First-principles data

1. Ca4RhAg3 in R-3m: r2SCAN shear modulus 21.0 GPa, Young's modulus 54.8 GPa, Poisson ratio 0.31, density 5.17 g/cm³, hydrostatic bulk modulus 47.2 GPa, universal anisotropy index 0.06
2. intermetallic Hf2FeCo2 in Immm: r2SCAN field gradient Vzz (Hf) -8.91 ×10²¹ V/m², field gradient's asymmetry (Hf) 0.16, quadrupole coupling size (Hf) 726 MHz, highest NQR line (Hf) 155 MHz, field gradient Vzz (Fe) 6.77 ×10²¹ V/m², field gradient's asymmetry (Fe) 0.73
3. copper manganese tin oxide Cu2MnSnO4 in C2/m: r²SCAN+U net magnetic moment 0.00 μB per atom
4. intermetallic TbNiGa in Pnma: r2SCAN bulk modulus 98 GPa